DFT results

Calculations on La7C2Bi3 (Cmmm) with r²SCAN+rVV10 yield an electronic DOS at the Fermi energy of 0.60 per eV per atom. Calculations on TiRhSi (Pnma) with r²SCAN yield an electronic DOS at the Fermi energy of 0.84 per eV per atom. With r²SCAN, we obtain for ordered Sn0.75Ge0.25 (P-4m2) an electronic DOS at the Fermi energy of 0.042 per eV per atom. With r²SCAN, we obtain for Sc6SiP2S3 (C2/m) an electronic DOS at the Fermi energy of 0.29 per eV per atom.